Calculated properties

When SrCuZnH in P4/nmm is calculated with r2SCAN meta-GGA, the formation energy is -0.26 eV/atom.
When C15b ZrCu5 is calculated with DFT (PBE), the formation energy is -0.13 eV/atom.
When orthorhombic GaSBr in Pnma is calculated with r2SCAN+rVV10, the formation energy is -0.85 eV/atom.
When monoclinic Ni2Ga2O5 in C2/m is calculated with r2SCAN meta-GGA, the formation energy is -1.67 eV/atom.
We ran r2SCAN+rVV10 on tetragonal MgZnTe2 in I-42d and found that its formation energy is -0.77 eV/atom.
We ran DFT (PBE) on Na5AgO4 in Cmcm and found that its formation energy is -0.91 eV/atom.
We ran r2SCAN meta-GGA on tetragonal Fe2Co3IrSi2 in P-4m2 and found that its formation energy is -0.39 eV/atom.
We ran DFT (PBEsol) on cubic Rb3NaBr4 in Pm-3m and found that its formation energy is -1.77 eV/atom.
When Ba3Sb2O3 in R-3 is calculated with r2SCAN meta-GGA, the formation energy is -1.87 eV/atom.
When monoclinic Bi2O2ClF in P21/m is calculated with r2SCAN+rVV10, the formation energy is -1.73 eV/atom.
We ran DFT (PBE) on tetragonal CsRh2P2 in I4/mmm and found that its formation energy is -0.77 eV/atom.
When cubic Cs2TeF6 in Fm-3m is calculated with HSE06 hybrid DFT, the formation energy is -2.47 eV/atom.
We ran r2SCAN+D3(BJ)-ATM on rhombohedral Hf2CN in R3m (remark: doubtful: it includes the strain energy of another functional's geometry) and found that its formation energy is -1.15 eV/atom.
We ran r2SCAN+rVV10 on monoclinic Ge2(OH)Br·H2O in Cm and found that its formation energy is -0.80 eV/atom.
We ran r2SCAN+rVV10 on tetragonal CsZr2TeS3 in I4/mmm and found that its formation energy is -1.60 eV/atom.
Measurements on CaSi2 (R-3m) find a formation enthalpy of -151.04 kJ/mol. When tetragonal CaSi2 in I4/mmm is calculated with rev-vdW-DF2, the formation energy is 0.01 eV/atom.